Computed values

crystal	space group	functional	result
ZrTi2NiPd3As4	Pm	r2SCAN	electrons per atom (filled shells, Zr 4d) 3.0; band centre from the Fermi level (filled shells, Zr 4d) -3.03 eV; electrons per atom (filled shells, Ti 3d) 2.9; band centre from the Fermi level (filled shells, Ti 3d) -2.24 eV; electrons per atom (filled shells, Ni 3d) 8.9; band centre from the Fermi level (filled shells, Ni 3d) -2.16 eV
Bi3YLa3	P213, No. 198	r2SCAN+rVV10	electrons per atom (filled shells, La 5d) 2.2; band centre from the Fermi level (filled shells, La 5d) -2.14 eV; electrons per atom (filled shells, La 4f) 0.1; band centre from the Fermi level (filled shells, La 4f) -1.69 eV; electrons per atom (filled shells, Y 4d) 1.9; band centre from the Fermi level (filled shells, Y 4d) -1.98 eV
Ru6Ta5Sb	Immm, No. 71	r2SCAN	electrons per atom (filled shells, Ta 5d) 3.8; band centre from the Fermi level (filled shells, Ta 5d) -2.98 eV; electrons per atom (filled shells, Ru 4d) 7.4; band centre from the Fermi level (filled shells, Ru 4d) -2.94 eV; electrons per atom (filled shells, Sb 5s) 1.4; band centre from the Fermi level (filled shells, Sb 5s) -11.26 eV
UPa3Cs4O12	Im-3m, No. 229	r2SCAN	electrons per atom (filled shells, Cs 5p) 5.9; band centre from the valence band top (filled shells, Cs 5p) -7.64 eV; electrons per atom (filled shells, Pa 6d) 1.6; band centre from the valence band top (filled shells, Pa 6d) -4.28 eV; electrons per atom (filled shells, Pa 5f) 1.5; band centre from the valence band top (filled shells, Pa 5f) -3.01 eV